DFT results

Ga2TeS (R3m) (-3% uniaxial strain along [1-100], other dimensions held) was studied in HSE06+D3, where its calculated band gap equals 1.26 eV.
Rh6CuNiAl4 (I4/mmm) was studied in hybrid DFT (HSE06), where its calculated band gap equals 0.00 eV.
Within hybrid DFT (HSE06), Cs2KCoCl6 (Immm) is found to have a calculated band gap of 2.28 eV.
AuCuF6 (No. 148) (+3% shear strain between [0001] and [11-20]) was studied in hybrid DFT (HSE06) (remark: doubtful), where its calculated band gap equals 0.51 eV.
Cu4IrNi5 (No. 123) was studied in DFT (LDA), where its calculated band gap equals 0.00 eV.
AsMnOSc (No. 129) (spins up-up-down-down) was studied in hybrid DFT (HSE06), where its calculated band gap equals 0.00 eV.
Within hybrid DFT (HSE06), Al3H7S (No. 156) is found to have a calculated band gap of 4.75 eV.
AlGaTe3 (No. 161) was studied in hybrid DFT (HSE06), where its calculated band gap equals 0.00 eV.